First-principles data

CaCdAsH (P6_3mc), uniaxial strain ∥ [11-20]: +1.5% by r2SCAN+D3(BJ) -> lowest optical phonon at the zone centre (negative if imaginary) 61.30 cm⁻¹, mean electronic relative permittivity 8.209, long-wavelength refractive index (mean over directions) 2.865
C8H10 (Pbca), -4.5% biaxial strain in the (100) plane by DFT (LDA) -> lowest optical phonon at the zone centre (negative if imaginary) 24.32 cm⁻¹
Ag5Al (P4/mmm), uniaxial strain ∥ [100]: +0.75% by PET-OMAD-S (machine-learned potential) -> lowest optical phonon at the zone centre (negative if imaginary) 56.10 cm⁻¹
CsRbK2Cd4As4 (C2/m), +2.4% uniaxial strain along [001], other dimensions held by DFT (r2SCAN) -> lowest optical phonon at the zone centre (negative if imaginary) 37.16 cm⁻¹
In6P3AsSb2 (P3m1) by DFT (PBEsol) -> lowest optical phonon at the zone centre (negative if imaginary) 24.51 cm⁻¹
Ti3Ir2NiInAl2 (Amm2) by DFT (PBEsol) -> lowest optical phonon at the zone centre (negative if imaginary) 92.95 cm⁻¹
B20 cobalt monosilicide (P2_13), uniaxial strain ∥ [111]: +1.5% by DFT (PBEsol) -> lowest optical phonon at the zone centre (negative if imaginary) 195.4 cm⁻¹
La2AgC (R-3m) by DFT (PBEsol) -> lowest optical phonon at the zone centre (negative if imaginary) 59.86 cm⁻¹
Ti2GeAsTe2 (P-4m2) by rVV10 -> lowest optical phonon at the zone centre (negative if imaginary) 63.10 cm⁻¹
BaCaAs2 (P-6m2), +2% uniaxial strain along [1-100] by DFT (r2SCAN) -> lowest optical phonon at the zone centre (negative if imaginary) 94.30 cm⁻¹
BaZnCu2P2 (P-3m1) by DFT (r2SCAN) -> lowest optical phonon at the zone centre (negative if imaginary) 47.42 cm⁻¹
Tl3BiTe4 (I4/mmm) by PET-MAD-S 1.6 (machine-learned potential) -> lowest optical phonon at the zone centre (negative if imaginary) -39.87 cm⁻¹
In3AlAs3Sb (Pmm2), at 1.5 GPa by hybrid DFT (HSE06) -> lowest optical phonon at the zone centre (negative if imaginary) 42.14 cm⁻¹
K2CdSnBi2 (P3m1) by HISS -> lowest optical phonon at the zone centre (negative if imaginary) 16.96 cm⁻¹
SnPbSi2O8 (P2/m) by DFT (PBEsol) -> lowest optical phonon at the zone centre (negative if imaginary) 98.97 cm⁻¹
Pd9AlIn2 (Immm) by DFT (PBEsol) -> lowest optical phonon at the zone centre (negative if imaginary) 65.29 cm⁻¹
Ta2Co (I4/mcm), (001)-plane biaxial strain: -1% by DFT (r2SCAN) -> lowest optical phonon at the zone centre (negative if imaginary) 101.0 cm⁻¹
MgTe (R3m) by DFT (r2SCAN) -> lowest optical phonon at the zone centre (negative if imaginary) 37.50 cm⁻¹, mean lattice thermal conductivity at 300 K 14.25 W/(m K), lattice thermal conductivity across the c axis at 300 K 14.29 W/(m K), lattice thermal conductivity along the c axis at 300 K 14.17 W/(m K), mean lattice thermal conductivity at 300 K with a single isotope of each element 15.06 W/(m K)
InAlPAs (Pmn21), on the lattice of InGaPAs by DFT (PBEsol) -> lowest optical phonon at the zone centre (negative if imaginary) 61.02 cm⁻¹
CsKNaSb (P-3m1), -1.5% uniaxial strain along [11-20] by DFT (r2SCAN) -> lowest optical phonon at the zone centre (negative if imaginary) 35.51 cm⁻¹
ScRhGa5 (P4/mmm) by PET-OMat-S (machine-learned potential) -> lowest optical phonon at the zone centre (negative if imaginary) 86.68 cm⁻¹
anatase hafnium oxide, uniaxial strain ∥ [001]: -2% by DFT (PBEsol) -> lowest optical phonon at the zone centre (negative if imaginary) 117.2 cm⁻¹, mean lattice thermal conductivity at 300 K 18.19 W/(m K), lattice thermal conductivity across the c axis at 300 K 22.66 W/(m K), lattice thermal conductivity along the c axis at 300 K 9.263 W/(m K), mean lattice thermal conductivity at 300 K with a single isotope of each element 18.27 W/(m K); vs measured: unstrained HfO2 (monoclinic, P21/c): thermal conductivity 1.67 W/(m K) (311 K); unstrained HfO2 (phase not stated): thermal conductivity 1.7 W/(m K), thermal conductivity 1.7 W/(m K) (298 K, typical insulator ceramic, specific gravity 9.0)
BaCaBO3F (P-6) by DFT (PBEsol) -> lowest optical phonon at the zone centre (negative if imaginary) 94.01 cm⁻¹, mean electronic relative permittivity 3.007, long-wavelength refractive index (mean over directions) 1.734, birefringence (extraordinary less ordinary index) -0.031
zirconium germanate (ZrGeO4) (Cmmm), (001)-plane biaxial strain: -3% by DFT (PBEsol) -> lowest optical phonon at the zone centre (negative if imaginary) 67.89 cm⁻¹, mean electronic relative permittivity 4.924, long-wavelength refractive index (mean over directions) 2.219
strontium orthostannate (Sr2SnO4) (Cmce), at 5 GPa by DFT (PBEsol) -> lowest optical phonon at the zone centre (negative if imaginary) 31.42 cm⁻¹
ZrVGa (I4/mmm) by DFT (PBEsol) -> lowest optical phonon at the zone centre (negative if imaginary) 112.5 cm⁻¹
SrPtO3 (Imma) by PET-OMat-S (machine-learned potential) -> lowest optical phonon at the zone centre (negative if imaginary) 40.83 cm⁻¹
Li2AlIrO4 (P2/m) by N12 -> lowest optical phonon at the zone centre (negative if imaginary) 111.6 cm⁻¹, mean electronic relative permittivity 4.357, long-wavelength refractive index (mean over directions) 2.087
La2Ni2Ga (Immm) by SevenNet-l3i5 (machine-learned potential) -> lowest optical phonon at the zone centre (negative if imaginary) 71.80 cm⁻¹
InGaAlVAs4 (Pm), uniaxial strain ∥ [100]: +0.8% by SevenNet-0 (machine-learned potential) -> lowest optical phonon at the zone centre (negative if imaginary) 42.33 cm⁻¹
CsAu2F3 (Immm), on the lattice of CsAg2F3 by DFT (r2SCAN) -> lowest optical phonon at the zone centre (negative if imaginary) -58.51 cm⁻¹
Au2Bi2O2SSe (P4mm) by rVV10 -> lowest optical phonon at the zone centre (negative if imaginary) -113.9 cm⁻¹